Q: What does PBE0 give for CdEuGeSe4 (Ama2, #40)?
A: The V/N is 28.1 A^3/atom.

Task: estimate the WC result for LaYCN2O2 (P3m1).
Answer: V/N 15.0 A^3/atom